DFT results

Ti8ON7 (Fm-3m) by DFT (r2SCAN) => net magnetization 0.00 μB per atom
Al5HfRh6 (Cmmm) by DFT (r2SCAN) => net magnetization 0.00 μB per atom
Sc4In2O9 (P-3c1) by DFT (r2SCAN) => net magnetization 0.00 μB per atom
C9H11ClCuN6 (Pmn2_1) by r2SCAN+rVV10 => net magnetization 0.00 μB per atom
N3Ti5V (Cmmm) by DFT (r2SCAN) => net magnetization 0.00 μB per atom
fluorite O2Tb, 4f in valence by LDA+U (remark: in its own antiferromagnetic order) => net magnetization 0.00 μB per atom
CdFe3 (Pm-3n) by r2SCAN+rVV10 => net magnetization 2.06 μB per atom
double hexagonal close-packed FeH by DFT (r2SCAN) => net magnetization 1.29 μB per atom [expt.: FeH (ε' (double hcp), P63/mmc): saturation moment per atom = 1.1 μB (0 K, approximate, x about 1)]
BHO9P2RbV (P2_1/c) by r2SCAN+U => net magnetization 0.13 μB per atom
Mg2Pd3Sb (P-3m1) by DFT (r2SCAN) => net magnetization 0.00 μB per atom
B19 IrMo by DFT (r2SCAN) => net magnetization 0.00 μB per atom
B7Fe4Nb3 (Cmcm) by DFT (r2SCAN) => net magnetization 0.41 μB per atom
EuTl2 (P63/mmc) by DFT (r2SCAN) => net magnetization 0.00 μB per atom
Co2Pu (Fd-3m) by PBEsol+SOC (remark: doubtful) => net magnetization 0.00 μB per atom
Ge6Lu4Os7 (Im-3m) by DFT (r2SCAN) => net magnetization 0.09 μB per atom
Sr3La3CoPd5As6 (P31m) by DFT (r2SCAN) (remark: the magnetic order is undecided) => net magnetization 0.11 μB per atom
NbVPt6 (P4/mmm) by DFT (r2SCAN) => net magnetization 0.27 μB per atom
Mo6S8Sr (R-3) by DFT (r2SCAN) => net magnetization 0.12 μB per atom
Sc9Te2 (Cmc2_1) by DFT (r2SCAN) => net magnetization 0.01 μB per atom
Au4Cd2Ce (I4/mmm) by DFT (r2SCAN) => net magnetization 0.00 μB per atom
H6MnNa3 (R-3) by revTPSS => net magnetization 0.20 μB per atom
Fe2Pt5Zn (I4/mmm) by hybrid DFT (HSE06) => net magnetization 1.01 μB per atom
C4GaTi8 (I4/m) by DFT (r2SCAN) => net magnetization 0.00 μB per atom
Ag2HfO3 (R3) by DFT (r2SCAN) => net magnetization 0.00 μB per atom